First-principles data

Within MS-PBEl, Cu2YMnSe4 in I-42m (remark: doubtful: it includes the strain energy of another functional's geometry) is found to have a formation energy of -0.68 eV per atom.
dysprosium orthogallate (DyGaO<sub>3</sub>) in Fddd was studied in r²SCAN, where its formation energy equals -3.02 eV per atom.
Within r2SCAN+rVV10, ordered Rb<sub>2</sub>Te<sub>0.8</sub>Se<sub>0.2</sub> in I4/m is found to have a formation energy of -1.20 eV per atom.
Ag2AlBS4 in I-4 was studied in LAK (remark: doubtful: it includes the strain energy of another functional's geometry), where its formation energy equals -0.68 eV per atom.
CsSn3As3 in Pnma was studied in HSE06, where its formation energy equals -0.29 eV per atom.
Within r2SCAN+SOC, Hg2CdTe3 in I4/mmm (remark: doubtful: it includes the strain energy of another functional's geometry) is found to have a formation energy of -0.18 eV per atom.
Within r²SCAN, Pd2Pb2SeS in P21 (4 + 4 superlattice) is found to have a formation energy of -0.42 eV per atom.
Within r²SCAN, ZnRu<sub>2</sub>Ca<sub>2</sub> in Immm is found to have a formation energy of -0.10 eV per atom.
Within r2SCAN+rVV10, ordered LiCd<sub>0.5</sub>Zn<sub>0.5</sub>Bi in P-4m2 is found to have a formation energy of -0.28 eV per atom.
AgCuGe<sub>4</sub>P<sub>6</sub> in Cm was studied in MACE-MPA-0 (machine-learned potential), where its formation energy equals -0.05 eV per atom.
Within r2SCAN+rVV10, IrCdKCl<sub>6</sub> in P312 is found to have a formation energy of -1.32 eV per atom.
MgCaSe<sub>2</sub> in C2/m was studied in PBEsol, where its formation energy equals -1.53 eV per atom.
Within r²SCAN, Pt<sub>2</sub>RhFe<sub>3</sub> in P4/mmm is found to have a formation energy of -0.28 eV per atom.
Within MACE-MPA-0+D3(BJ) (machine-learned potential), GaInTe<sub>2</sub>S in Cm is found to have a formation energy of -0.37 eV per atom.
SnGa<sub>3</sub>Ag<sub>12</sub> in P4/mmm was studied in r²SCAN, where its formation energy equals 0.03 eV per atom.
Within r²SCAN, Fe<sub>4</sub>ThP<sub>2</sub> in Pnnm is found to have a formation energy of -0.59 eV per atom.
RuNb<sub>5</sub>Ge<sub>2</sub> in P-4m2 was studied in MS-B86bl (remark: doubtful: it includes the strain energy of another functional's geometry), where its formation energy equals -0.42 eV per atom.
In experiments on CdTeO3 (phase not stated), the formation enthalpy is -1.338 eV/atom (crystalline). Within r²SCAN, cadmium tellurite (CdTeO<sub>3</sub>) in P2<sub>1</sub>/c is found to have a formation energy of -1.24 eV per atom.
Sr<sub>2</sub>MgO<sub>6</sub>S in P-1 was studied in r²SCAN, where its formation energy equals -2.50 eV per atom.
Within PBEsol, Hf<sub>3</sub>O in P-31m is found to have a formation energy of -1.39 eV per atom.
In the lab, ThSi2 (P6/mmm) shows a formation enthalpy of -174.1 kJ/mol (hexagonal, 298 K). Within LDA, thorium disilicide (ThSi<sub>2</sub>) in P6/mmm is found to have a formation energy of -0.66 eV per atom.
Within r²SCAN, Al<sub>2</sub>Mo<sub>3</sub>Nb<sub>3</sub> in Pmm2 is found to have a formation energy of -0.25 eV per atom.
Within r²SCAN, PuCa<sub>5</sub>S<sub>6</sub> in C2/m is found to have a formation energy of -2.37 eV per atom.
Within HSE06, rhodium vanadate (RhVO<sub>4</sub>) in I4<sub>1</sub>md (remark: doubtful: it includes the strain energy of another functional's geometry) is found to have a formation energy of -1.70 eV per atom.
Within PBEsol, Al<sub>2</sub>AgAu<sub>2</sub>La in P-3m1 is found to have a formation energy of -0.60 eV per atom.
When BaTe (Fm-3m) is measured, the formation enthalpy is -64.4 kcal/mol (298 K). Within r2SCAN+rVV10, barium telluride (BaTe) in P6<sub>3</sub>/mmc is found to have a formation energy of -2.04 eV per atom.
Within BLYP, hambergite (Be<sub>2</sub>BO<sub>4</sub>H) is found to have a formation energy of -2.51 eV per atom.
Bi<sub>4</sub>Pd<sub>4</sub>Zr<sub>3</sub> in I-42m was studied in r²SCAN, where its formation energy equals -0.60 eV per atom.
Pd<sub>3</sub>CaP<sub>2</sub> in C2/m was studied in r²SCAN, where its formation energy equals -0.83 eV per atom.
Within r2SCAN+rVV10, HgV2O6 in Pbca is found to have a formation energy of -2.10 eV per atom.
Bi<sub>2</sub>Te<sub>2</sub>O<sub>7</sub> in C2/m was studied in MACE-MPA-0 (machine-learned potential), where its formation energy equals -1.32 eV per atom.
Within r2SCAN+U, CuSnB<sub>2</sub>O<sub>6</sub> in P-1 is found to have a formation energy of -2.08 eV per atom.